Simulation summary

Q: What does r²SCANh give for β-Na2S2 (P63/mmc)?
A: The volume of the unit cell (Z = 2) is 175.5 Å³.

Task: estimate the r2SCAN result for orthorhombic HfPd5 (Cmmm, orthorhombic).
Answer: volume of the unit cell 186.5 Å³ and number of atoms in the cell 12

Q: What does r2SCAN give for hexagonal LiMnGe (P63/mmc, hexagonal)?
A: The volume of the unit cell is 92.28 Å³, the number of atoms in the cell is 6 and the volume per atom is 15.38 Å³.

Q: What does SevenNet-0+D3(BJ) (machine-learned potential) give for monoclinic Th3S3H3IBr2 (Cm, monoclinic) (remark: doubtful: it relaxed to a cell whose proportions differ from the given one's by over 8%)?
A: The volume of the unit cell is 528.8 Å³ and the number of atoms in the cell is 24.

Task: estimate the r2SCAN result for tetragonal Mo3Al4 (I4/mmm, tetragonal).
Answer: volume of the unit cell (14 atoms) 212.7 Å³

Q: What does PET-OMat-S+D3(BJ) (machine-learned potential) give for YScAl2N4 (C2/m)?
A: The volume of the unit cell (Z = 2) is 168.4 Å³ and the volume per atom is 10.53 Å³.

Q: What does r2SCAN give for rhombohedral Gd16O25 (R3, rhombohedral)?
A: The volume of the unit cell (hexagonal axes, Z = 3) is 1898 Å³.

Task: estimate the r²SCAN+rVV10 result for CuAu-type MgIn.
Answer: volume of the unit cell 44.78 Å³, number of atoms in the cell 2 and volume per atom 22.39 Å³

Q: What does PBEsol give for orthorhombic Ir4CuPd3 (C222, orthorhombic)?
A: The volume of the unit cell (Z = 2) is 221.7 Å³.

Q: What does rev-vdW-DF2 give for tetragonal Hf3ZrN4 (P4/mmm, tetragonal)?
A: The volume of the unit cell is 93.29 Å³ and the number of formula units Z is 1.

Task: estimate the PBE result for monoclinic Sn2Si2Ge3C (Cm, monoclinic).
Answer: volume of the unit cell (Z = 2) 353.5 Å³

Q: What does r²SCAN+rVV10 give for monoclinic K2GeTeS2 (C2/m, monoclinic)?
A: The volume of the unit cell is 734.4 Å³ and the number of atoms in the cell is 24.

Task: estimate the bond-order (force field) result for trigonal CdZnTe2 (P3m1, trigonal).
Answer: volume of the unit cell 122.8 Å³, number of formula units Z 1 and volume per atom 30.70 Å³

Task: estimate the PBEsol result for ErOF (Cmme).
Answer: volume of the unit cell (12 atoms) 135.2 Å³

Task: estimate the r²SCAN+rVV10 result for monoclinic ordered Sr1.5Ca0.5AgO3 (Cm, monoclinic).
Answer: volume of the unit cell 358.8 Å³ and number of atoms in the cell 24

Task: estimate the GFN1-xTB (tight binding) result for trigonal ordered Ge0.75Si0.25 (P-3m1, trigonal).
Answer: volume of the unit cell (8 atoms) 189.8 Å³